* C8H8OS2 (P-1), +1% biaxial strain in the (001) plane: r²SCAN+D3(BJ)-ATM mean electron effective mass 5.07 electron masses
* enargite-type Cu3SbS4, electrons: HSE06 with spin–orbit coupling Seebeck coefficient at 300 K (doping 1e+18 per cm³) -242 μV/K, Seebeck coefficient at 300 K (doping 1e+19 per cm³) -92 μV/K, Seebeck coefficient at 300 K (doping 1e+20 per cm³) -64 μV/K, Seebeck coefficient at 300 K (doping 1e+21 per cm³) -50 μV/K
* Rb2PtTe2 (Immm): r²SCAN+rVV10 density 5.98 g/cm³, energy above competing phases -54 meV/atom, cohesive energy 3.48 eV/atom
* Ba3Sb2O(010) slab (Pbam): r²SCAN+rVV10 surface ionization energy 1.84 eV